Computed values

| formula | symmetry | case | method | remark | result |
|---|---|---|---|---|---|
| Pb₂TeCl₂ | P3̄m1, #164 | - | WC | - | lowest zone-center optical phonon frequency (negative if imaginary) 45.73 cm-1 |
| AlGaIn₂As₄ | P3m1, #156 | - | GFN1-xTB (tight binding) | without LO-TO splitting | highest optical phonon frequency at Γ 327 cm-1 |
| ZnHg₄Se₂Te₃ | R3m, #160 | -3% biaxial strain in the (11-20) plane | GAM | - | lowest zone-center optical phonon frequency (negative if imaginary) 14.79 cm-1 |
| CS₂ | Pbcn, #60 | at 6 GPa | DFT-LDA | - | electron effective mass m* 0.74 m0 |
| V2Ni3 | Cmcm | - | r2SCAN meta-GGA | - | average Bader volume of V 9.9 Å^3; average Bader volume of Ni 12.6 Å^3 |
| AlTi2O4 | Fd-3m | - | r²SCAN+U | - | maximum on-site magnetic moment 0.94 μB; J_s 0.00 T; min(E_non-FM) − E_FM -30 meV per magnetic atom |
| ZnHgCd₂S₄ | P3m1, #156 | - | AM05 | - | ΔH_f -0.50 eV atom⁻¹ |
| PbBiVO5 | C2/m | - | r2SCAN meta-GGA | - | ΔH_f -1.94 eV atom⁻¹ |